First-principles data

## α-W
CHGNet 0.3.0 (machine-learned potential) results
unit cell volume (2 atoms): 32.32 Å³

## rhombohedral Cl8CsGa2Na in R-3, rhombohedral
r2SCAN+rVV10 results
unit cell volume (hexagonal axes): 989.3 Å³
number of formula units Z: 3